First-principles data

r²SCAN gives CsRbSrSe2O8 [R3m] (remark: doubtful: the cell and its end members may not have kept one structure) a mixing energy relative to Rb2SrSe2O8 and Cs2SrSe2O8 in the R-3m structure of 4.191 meV per atom.